crystal	symmetry	system	theory	remark	result
Ag2CdZn3Ga2S8	P1	-	r2SCAN	-	main component Vzz of the EFG tensor at Cd -1.86 ×10²¹ V/m²; asymmetry parameter of the electric field gradient at Cd 0.58
BaCr2Te4	P2/c	-	r2SCAN	-	V/N 32.9 Å³/atom
Cu2CdGeSe2S2	Pmn2_1, #31	-	r2SCAN	-	E_form -0.47 eV atom⁻¹
SrCuScSe2S	Cmcm, #63	point defect Co_Sc	r2SCAN with HSE06 band edges	-	no. of unpaired e⁻ (charge 0) 0.00; no. of unpaired e⁻ (charge -1) 3
C6H8AgN3O2	P2_1, #4	free carriers (electrons)	r2SCAN+SOC	-	thermoelectric power at 600 K and a carrier density of 1e+18 cm⁻³ -715 μV K⁻¹; thermoelectric power at 600 K and a carrier density of 1e+19 cm⁻³ -517 μV K⁻¹; thermoelectric power at 600 K and a carrier density of 1e+20 cm⁻³ -318 μV K⁻¹; thermoelectric power at 600 K and a carrier density of 1e+21 cm⁻³ -121 μV K⁻¹
Hg2CdTeSe2	Cmc2_1, #36	-	HSE06+SOC	-	intrinsic Seebeck coefficient along the a axis at 300 K -430 μV K⁻¹; intrinsic Seebeck coefficient along the a axis at 600 K -215 μV K⁻¹; intrinsic Seebeck coefficient along the a axis at 900 K -153 μV K⁻¹; Seebeck tensor component Sbb at 300 K without doping -419 μV K⁻¹; Seebeck tensor component Sbb at 600 K without doping -213 μV K⁻¹; Seebeck tensor component Sbb at 900 K without doping -152 μV K⁻¹
BaAg2RhCl8	P-1, #2	-	HSE06	-	calculated energy gap for one spin direction 2.98 eV
MgIn6Bi2	C2/c	-	r2SCAN+rVV10	-	dNN(In–In) 3.03 Å; nearest-neighbour Mg–Bi distance 3.05 Å
LaTiNi2Ge2	P-3m1, #164	+2% (0001) biaxial strain	r2SCAN	-	strain component in the direction normal to (0001) -1.424 %
(100) MgCdS2 surface	P-4m2, #115	outermost layer CdS, subsurface MgS, from the bulk band edges	HSE06	-	surface ionization potential (IP) 7.08 eV
Y2Rh2Al	C2/c, #15	-	r2SCAN	-	shear elastic modulus 32.6 GPa; Young's modulus E 88.8 GPa; Poisson's coefficient ν 0.36; density 6.76 g/cm³; B 108 GPa; elastic anisotropy (universal index) 0.84
4H-silver	P6_3/mmc, #194	-	r2SCAN	-	energy below which phonons contribute half of the electrical resistivity at 77 K 12 meV
InAlTe2	R3m, #160	-	RPA@r2SCAN	-	relative total energy (I4/mcm phase taken as zero) 103.7 meV per atom
GaAlO3	Pna2_1, #33	-	r2SCAN	signs depend on the cell's orientation	ionic contribution to the electro-optic coefficient r51 -0.53 pm/V; ionic contribution to the electro-optic coefficient r23 0.32 pm/V; ionic contribution to the electro-optic coefficient r33 -0.09 pm/V; ionic contribution to the electro-optic coefficient r42 -0.18 pm/V; ionic contribution to the electro-optic coefficient r13 0.04 pm/V
CaEu2Cu2O6	C2/c, #15	-	r2SCAN+U	-	solar absorptance of an opaque sample 85 %; visible light transmittance of a 10 nm film 90 %; bandwidth of hyperbolic dispersion 0.00 eV; absorptive part ε2 of the interband dielectric function averaged from 800 to 2500 nm 3.9
Pr3UO6Cl3	P6_3/m, #176	point defect V_O^{0}, under oxygen-rich conditions	r2SCAN	-	formation energy of the unrelaxed defect 5.27 eV; change in net magnetisation with 4f moments omitted 2 μ_B